Q: What does r2SCAN give for Tb2RuB6 (space group Pbam)?
A: The mean Tb Bader volume is 13.8 Å³, the mean Ru Bader volume is 14.7 Å³ and the mean B Bader volume is 9.1 Å³.

Task: estimate the r2SCAN result for Gd2(BO3)F3 (space group #14).
Answer: mean Gd Bader volume 13.8 Å³, mean B Bader volume 1.4 Å³, mean O Bader volume 12.7 Å³ and mean F Bader volume 13.1 Å³

Q: What does r2SCAN+rVV10 give for BaZn2As2 (space group #70)?
A: The mean Ba Bader volume is 28.2 Å³, the mean Zn Bader volume is 15.5 Å³ and the mean As Bader volume is 30.2 Å³.

Task: estimate the r2SCAN result for Fe5Co6Ir (space group Cmmm).
Answer: mean Fe Bader volume 10.8 Å³, mean Co Bader volume 11.5 Å³ and mean Ir Bader volume 17.6 Å³

Task: estimate the r2SCAN result for Ba2Au7As (space group P-4m2).
Answer: mean Ba Bader volume 26.3 Å³, mean Au Bader volume 24.3 Å³ and mean As Bader volume 22.4 Å³

Task: estimate the r2SCAN result for Pt2Ag5Au4 (space group #10).
Answer: mean Pt Bader volume 17.2 Å³, mean Ag Bader volume 16.6 Å³ and mean Au Bader volume 18.5 Å³

Q: What does r2SCAN+rVV10 give for HfGeTe (space group #129)?
A: The mean Hf Bader volume is 14.7 Å³, the mean Ge Bader volume is 19.4 Å³ and the mean Te Bader volume is 34.5 Å³.

Q: What does r2SCAN+rVV10 give for CaAgZnCl5 (space group #15)?
A: The mean Ag Bader volume is 23.0 Å³, the mean Ca Bader volume is 13.3 Å³, the mean Zn Bader volume is 12.5 Å³ and the mean Cl Bader volume is 31.4 Å³.

Task: estimate the r2SCAN+rVV10 result for Cs6RaCl8 (space group #225).
Answer: mean Cs Bader volume 39.8 Å³, mean Ra Bader volume 31.8 Å³ and mean Cl Bader volume 39.2 Å³

Q: What does r2SCAN give for La3Sc2S7 (space group Cm)?
A: The mean La Bader volume is 21.0 Å³, the mean Sc Bader volume is 10.5 Å³ and the mean S Bader volume is 28.2 Å³.

Task: estimate the r2SCAN result for Dy2Re3Si5 (space group #128).
Answer: mean Dy Bader volume 15.6 Å³, mean Re Bader volume 19.5 Å³ and mean Si Bader volume 15.0 Å³

Q: What does r2SCAN give for Ba2IrPdGe (space group #129)?
A: The mean Ba Bader volume is 30.3 Å³, the mean Ir Bader volume is 22.2 Å³, the mean Pd Bader volume is 38.6 Å³ and the mean Ge Bader volume is 24.6 Å³.

Task: estimate the r2SCAN+rVV10 result for C16H12ClNO3 (space group P-1).
Answer: mean C Bader volume 9.6 Å³, mean H Bader volume 5.7 Å³, mean O Bader volume 16.8 Å³, mean N Bader volume 14.4 Å³ and mean Cl Bader volume 30.2 Å³

Q: What does r2SCAN+U give for FeAlO4 (space group #109)?
A: The mean Fe Bader volume is 6.3 Å³, the mean Al Bader volume is 3.1 Å³ and the mean O Bader volume is 11.2 Å³.

Q: What does r2SCAN+rVV10 give for CdAl2Br8 (space group C2/m)?
A: The mean Cd Bader volume is 17.1 Å³, the mean Al Bader volume is 5.4 Å³ and the mean Br Bader volume is 39.3 Å³.

Q: What does r2SCAN give for HoFe6Sn6 (space group Immm)?
A: The mean Ho Bader volume is 16.3 Å³, the mean Fe Bader volume is 13.6 Å³ and the mean Sn Bader volume is 21.4 Å³.

Task: estimate the r2SCAN result for CaPt4Ga2 (space group P42/mnm).
Answer: mean Ca Bader volume 13.2 Å³, mean Pt Bader volume 20.5 Å³ and mean Ga Bader volume 12.6 Å³

Task: estimate the r2SCAN result for PdCu14Si (space group Amm2).
Answer: mean Pd Bader volume 15.1 Å³, mean Cu Bader volume 11.4 Å³ and mean Si Bader volume 12.8 Å³

Q: What does r2SCAN+U give for sanguite (KCuCl3)?
A: The mean K Bader volume is 20.8 Å³, the mean Cu Bader volume is 11.6 Å³ and the mean Cl Bader volume is 29.5 Å³.

Q: What does r2SCAN give for Mg4Pt2In5 (space group P2/m)?
A: The mean Mg Bader volume is 6.4 Å³, the mean Pt Bader volume is 29.6 Å³ and the mean In Bader volume is 29.2 Å³.

Q: What does r2SCAN give for PrCuGa3 (space group #107)?
A: The mean Pr Bader volume is 21.1 Å³, the mean Cu Bader volume is 16.4 Å³ and the mean Ga Bader volume is 18.5 Å³.

Q: What does r2SCAN+rVV10 give for RhRuTe6 (space group #2)?
A: The mean Rh Bader volume is 17.8 Å³, the mean Ru Bader volume is 17.8 Å³ and the mean Te Bader volume is 27.6 Å³.

Q: What does r2SCAN give for BaCu4SnP2 (space group #123)?
A: The mean Ba Bader volume is 25.7 Å³, the mean Cu Bader volume is 14.5 Å³, the mean Sn Bader volume is 22.7 Å³ and the mean P Bader volume is 22.8 Å³.

Task: estimate the r2SCAN result for AgCuZrSe3 (space group #11).
Answer: mean Ag Bader volume 20.9 Å³, mean Cu Bader volume 13.4 Å³, mean Zr Bader volume 13.4 Å³ and mean Se Bader volume 27.8 Å³

Task: estimate the r2SCAN result for Sr2ZnNpS5 (space group #36).
Answer: mean Sr Bader volume 19.0 Å³, mean Zn Bader volume 13.0 Å³, mean Np Bader volume 18.9 Å³ and mean S Bader volume 29.4 Å³

Q: What does r2SCAN+rVV10 give for Tl2ZrI2Br4 (space group C2/m)?
A: The mean Tl Bader volume is 32.7 Å³, the mean Zr Bader volume is 13.0 Å³, the mean I Bader volume is 44.1 Å³ and the mean Br Bader volume is 35.8 Å³.

Task: estimate the r2SCAN+U result for MnSO4 (space group Pnma).
Answer: mean Mn Bader volume 10.5 Å³, mean S Bader volume 3.5 Å³ and mean O Bader volume 15.0 Å³

Q: What does r2SCAN+rVV10 give for LiYCdCl6 (space group #163)?
A: The mean Li Bader volume is 4.0 Å³, the mean Y Bader volume is 13.8 Å³, the mean Cd Bader volume is 15.6 Å³ and the mean Cl Bader volume is 30.7 Å³.

Q: What does r2SCAN+rVV10 give for Sr2OBrCl (space group C2/m)?
A: The mean Sr Bader volume is 19.1 Å³, the mean O Bader volume is 18.3 Å³, the mean Br Bader volume is 38.8 Å³ and the mean Cl Bader volume is 35.5 Å³.

Q: What does r2SCAN give for Hf2AgAu (space group #99)?
A: The mean Hf Bader volume is 17.2 Å³, the mean Ag Bader volume is 19.5 Å³ and the mean Au Bader volume is 22.6 Å³.

Task: estimate the r2SCAN result for CuNi3Sn2S8 (space group #44).
Answer: mean Cu Bader volume 13.9 Å³, mean Ni Bader volume 11.3 Å³, mean Sn Bader volume 14.2 Å³ and mean S Bader volume 22.3 Å³

Q: What does r2SCAN give for Y2Ni3Ge2 (space group #12)?
A: The mean Y Bader volume is 15.2 Å³, the mean Ni Bader volume is 15.6 Å³ and the mean Ge Bader volume is 19.4 Å³.